Ga2AlAs3 (Imm2) / PET-OMat-S (machine-learned potential) / unit cell volume 284.7 Å³ / number of formula units Z 2 / volume per atom 23.72 Å³
HfVGe₂ (Imm2, #44) / MS-PBEl (remark: doubtful: the cell isn't fully relaxed) / unit cell volume 141.0 Å³ / number of atoms in the cell 8
Fe₉Al₂In (P-3m1, #164) / PBEsol / unit cell volume 146.5 Å³ / number of formula units Z 1
In4As3P (I-42m) / r2SCAN+rVV10 / unit cell volume (16 atoms) 438.7 Å³